At the HSE level, BeInAlSe4 (I-4) shows a volume of the conventional unit cell of 338.8 Å³ and a number of atoms in the cell of 14.
At the r²SCAN level, La2Be2ZrO7 (P-421m) shows a volume of the conventional unit cell (Z = 2) of 311.8 Å³.